Calculated properties

crystal & symmetry & system & theory & result \\
\hline
MnCaSe2 & R-3m, #166 & at 600 K & r²SCAN & force from third-order IFCs as % of that from second-order IFCs at classical thermal displacements 30; 4ph percentage of the scattering rate of heat-carrying modes 31; percentage of κ_lat carried by phonon coherences 21 \\
Mn4P6ON12 & I-43m, #217 & at 300 K & r²SCAN & force from third-order IFCs as % of that from second-order IFCs at classical thermal displacements 11; 4ph percentage of the scattering rate of heat-carrying modes 4 \\